compound & symmetry & theory & result \\
\hline
AgNiP & P4/nmm & PBEsol+DMFT & Sommerfeld parameter γ 5.505 mJ/(mol K²) \\
SrPt2Cd4 & P42/mnm & r2SCAN+rVV10, harmonic, at constant volume & CV(298 K) from r2SCAN harmonic phonons 170.8 J/(mol K) \\